[PBEsol] BaLaAu2Sb2 (space group P-3m1): cell volume V = 168.5 Å³, number of atoms in the cell = 6
[r2SCAN] La3Au4Ge4 (space group Immm): cell volume V = 498.7 Å³, number of formula units Z = 2, volume per atom = 22.67 Å³
[r2SCAN] Ti3Ru (space group Immm): cell volume V = 125.4 Å³, number of atoms in the cell = 8
[PBEsol] indium monosulfide (space group Pnnm): unit cell volume = 184.8 Å³, number of atoms in the cell = 8